## Fe5CoNi (space group R3m, no. 160)
PBEsol+DMFT results
coefficient of the T-linear term in the electronic heat capacity: 58.170 mJ/(mol K²)

## ordered Mg1.5Zn4.5Al (space group Immm, no. 71)
r2SCAN results
energy above hull (E_hull): 73 meV atom⁻¹
atomization energy per atom: 1.86 eV atom⁻¹
DOS at the Fermi level: 0.28 per eV per atom
Sommerfeld constant without mass enhancement: 4.62 mJ/(mol K²)
density ρ: 5.14 g/cm^3

## PtCu5Zn6 (space group Cmmm)
r2SCAN results
energy above hull (E_hull): 17 meV atom⁻¹
atomization energy per atom: 3.02 eV atom⁻¹
DOS at the Fermi level: 0.26 per eV per atom
Sommerfeld constant without mass enhancement: 7.4 mJ/(mol K²)
density ρ: 9.78 g/cm^3
DFT+SOC formation energy: -0.187 eV atom⁻¹

## RbCrO3Cl (space group P21/c)
r2SCAN results
S_vib at 50 K: 37.2 J/(mol K)
S_vib at 100 K: 82.8 J/(mol K)
S_vib at 200 K: 147.0 J/(mol K)
S_vib at 298 K: 191.4 J/(mol K)
S_vib at 600 K: 281.4 J/(mol K)
S_vib at 1000 K: 353.4 J/(mol K)

## La4SiSeS2 (space group P2/m, no. 10)
r²SCAN+rVV10 results
energy above hull (E_hull): 16 meV atom⁻¹
atomization energy per atom: 5.85 eV atom⁻¹
DOS at the Fermi level: 0.38 per eV per atom
Sommerfeld constant without mass enhancement: 7.12 mJ/(mol K²)
density ρ: 5.52 g/cm^3

## WNiRh6 (space group C2/m)
r2SCAN results
energy above hull (E_hull): 62 meV atom⁻¹
atomization energy per atom: 5.75 eV atom⁻¹
DOS at the Fermi level: 1.15 per eV per atom
Sommerfeld constant without mass enhancement: 21.76 mJ/(mol K²)
density ρ: 13.12 g/cm^3
DFT+SOC formation energy: -0.092 eV atom⁻¹

## BaRu2AsP (space group I4mm)
PBEsol+DMFT results
coefficient of the T-linear term in the electronic heat capacity: 4.625 mJ/(mol K²)

## TaNiRuZn (space group I-4m2, no. 119)
r2SCAN results
energy above hull (E_hull): 56 meV atom⁻¹
atomization energy per atom: 5.41 eV atom⁻¹
DOS at the Fermi level: 0.32 per eV per atom
Sommerfeld constant without mass enhancement: 2.96 mJ/(mol K²)
density ρ: 12.27 g/cm^3
DFT+SOC formation energy: -0.316 eV atom⁻¹

## Li2CuAl2 (space group R-3m, no. 166)
r2SCAN results
energy above hull (E_hull): 0.0 meV atom⁻¹
atomization energy per atom: 3.10 eV atom⁻¹
DOS at the Fermi level: 0.16 per eV per atom
Sommerfeld constant without mass enhancement: 1.90 mJ/(mol K²)
density ρ: 3.19 g/cm^3

## calcium triphosphide (CaP3) (space group P-1, no. 2)
r2SCAN results
S_vib at 50 K: 6.4 J/(mol K)
S_vib at 100 K: 26.8 J/(mol K)
S_vib at 200 K: 68.4 J/(mol K)
S_vib at 298 K: 100.8 J/(mol K)
S_vib at 600 K: 165.2 J/(mol K)
S_vib at 1000 K: 214.8 J/(mol K)

## AgCuAl2Te4 (space group I-4, no. 82)
r²SCAN, harmonic, at constant volume results
molar heat capacity at constant volume at 298 K (harmonic, r²SCAN): 188.0 J/(mol K)

## amorphous Ga32In24Sn24Zn20 oxide
r²SCAN+rVV10 results
remark: a learned potential made the glass
phonon contribution to the entropy at room temperature: 2.50 k_B per atom
zero-point energy per atom: 65.7 meV atom⁻¹

## Ti6CO2N3 (space group C2/m, no. 12)
r2SCAN results
energy above hull (E_hull): 14 meV atom⁻¹
atomization energy per atom: 6.73 eV atom⁻¹
DOS at the Fermi level: 0.45 per eV per atom
Sommerfeld constant without mass enhancement: 12.8 mJ/(mol K²)
density ρ: 5.32 g/cm^3

## Mg2FePtO6 (space group R3, no. 146)
r²SCAN+U results
S_vib at 50 K: 6 J/(mol K)
S_vib at 100 K: 31 J/(mol K)
S_vib at 200 K: 101 J/(mol K)
S_vib at 298 K: 168 J/(mol K)
S_vib at 600 K: 317 J/(mol K)
S_vib at 1000 K: 439 J/(mol K)

## AuSi (space group C2/m, no. 12)
r2SCAN results
energy above hull (E_hull): 27 meV atom⁻¹
atomization energy per atom: 4.03 eV atom⁻¹
DOS at the Fermi level: 0.16 per eV per atom
Sommerfeld constant without mass enhancement: 0.76 mJ/(mol K²)
density ρ: 9.80 g/cm^3
DFT+SOC formation energy: 0.003 eV atom⁻¹

## ZrTiNb4 (space group P2/m)
r2SCAN results
energy above hull (E_hull): 71 meV atom⁻¹
atomization energy per atom: 5.95 eV atom⁻¹
DOS at the Fermi level: 1.30 per eV per atom
Sommerfeld constant without mass enhancement: 18.42 mJ/(mol K²)
density ρ: 7.57 g/cm^3

## K2Mg3AcF12 (space group R-3m, no. 166)
r2SCAN results
energy above hull (E_hull): 100 meV atom⁻¹
atomization energy per atom: 4.71 eV atom⁻¹
DOS at the Fermi level: 0.60 per eV per atom
Sommerfeld constant without mass enhancement: 25.4 mJ/(mol K²)
density ρ: 3.88 g/cm^3
DFT+SOC formation energy: -3.545 eV atom⁻¹

## ZrCu2Zn20 (space group Fd-3m)
r2SCAN results
energy above hull (E_hull): 0.0 meV atom⁻¹
atomization energy per atom: 1.99 eV atom⁻¹
DOS at the Fermi level: 0.30 per eV per atom
Sommerfeld constant without mass enhancement: 16.3 mJ/(mol K²)
density ρ: 7.73 g/cm^3

## amorphous Hf43Y37La15Al5 oxide
r²SCAN+rVV10 results
remark: a learned potential made the glass
phonon contribution to the entropy at room temperature: 2.60 k_B per atom
zero-point energy per atom: 62.5 meV atom⁻¹

## ErZrCo2 (space group Amm2, no. 38)
PBEsol+DMFT results
coefficient of the T-linear term in the electronic heat capacity: 8.712 mJ/(mol K²)

## α-SnO (space group P4/nmm)
r²SCAN+rVV10 results
S_vib at 50 K: 6.4 J/(mol K)
S_vib at 100 K: 18.0 J/(mol K)
S_vib at 200 K: 39.0 J/(mol K)
S_vib at 298 K: 55.2 J/(mol K)
S_vib at 600 K: 87.4 J/(mol K)
S_vib at 1000 K: 112.2 J/(mol K)
lab value: standard entropy = 56 J/(mol K) (298 K)

## amorphous Sn66Hf18In16 oxide
r²SCAN+rVV10 results
remark: a learned potential made the glass
phonon contribution to the entropy at room temperature: 2.41 k_B per atom
zero-point energy per atom: 67.6 meV atom⁻¹

## KNiF5 (space group P2_12_12_1, no. 19)
r²SCAN, harmonic, at constant volume results
molar heat capacity at constant volume at 298 K (harmonic, r²SCAN): 140.7 J/(mol K)

## amorphous Si90Al10 oxynitride with 20% N
r²SCAN+rVV10 results
remark: a learned potential made the glass
phonon contribution to the entropy at room temperature: 1.53 k_B per atom
zero-point energy per atom: 105 meV atom⁻¹

## La2Cu2Ge3 (space group Cmcm)
r2SCAN results
energy above hull (E_hull): 59 meV atom⁻¹
atomization energy per atom: 4.58 eV atom⁻¹
DOS at the Fermi level: 0.20 per eV per atom
Sommerfeld constant without mass enhancement: 3.22 mJ/(mol K²)
density ρ: 7.22 g/cm^3

## Mg2Sc2Co (space group I4/mmm), (110) surface, 8.8 Å film
PBEsol+DMFT results
coefficient of the T-linear term in the electronic heat capacity: 9.250 mJ/(mol K²)

## YPd7Sn2 (space group I4/mmm, no. 139)
r2SCAN results
energy above hull (E_hull): 68 meV atom⁻¹
atomization energy per atom: 4.54 eV atom⁻¹
DOS at the Fermi level: 0.33 per eV per atom
Sommerfeld constant without mass enhancement: 7.8 mJ/(mol K²)
density ρ: 9.67 g/cm^3
DFT+SOC formation energy: -0.596 eV atom⁻¹

## NbGe3 (space group P-1, no. 2)
PET-MAD, harmonic, on a structure that the potential relaxed and DFT didn't results
edge ratio ν_high/ν_low of the lowest-lying vibrational band gap predicted by an ML potential (1 for a gapless spectrum): 1
zero-point vibrational energy (ZPVE) from a machine-learning interatomic potential: 32.4 meV atom⁻¹
vibrational entropy at 298 K by a learned potential: 127.6 J/(mol K)

## (100)-oriented TbNiSb2 surface (space group P4/nmm, no. 129), 8.6 Å thin film
PBEsol+DMFT results
coefficient of the T-linear term in the electronic heat capacity: 8.952 mJ/(mol K²)

## Zn5GaAl6 (space group C2/m, no. 12)
r2SCAN results
energy above hull (E_hull): 43 meV atom⁻¹
atomization energy per atom: 2.60 eV atom⁻¹
DOS at the Fermi level: 0.32 per eV per atom
Sommerfeld constant without mass enhancement: 9.2 mJ/(mol K²)
density ρ: 5.00 g/cm^3

## MnRhZn4 (space group Immm, no. 71)
r2SCAN results
energy above hull (E_hull): 11 meV atom⁻¹
atomization energy per atom: 2.71 eV atom⁻¹
DOS at the Fermi level: 0.22 per eV per atom
Sommerfeld constant without mass enhancement: 3.06 mJ/(mol K²)
density ρ: 8.45 g/cm^3

## CoAu3In2 (space group Cm, no. 8)
PBEsol+DMFT results
coefficient of the T-linear term in the electronic heat capacity: 21.360 mJ/(mol K²)